DFT results

r2SCAN+rVV10 run on GaKTe₂ (No. 9) finished: magnetic moment = 0.00 μB/formula unit
r2SCAN+U run on Mn₂YO₅ (No. 55) finished: magnetic moment = 0.00 μB/formula unit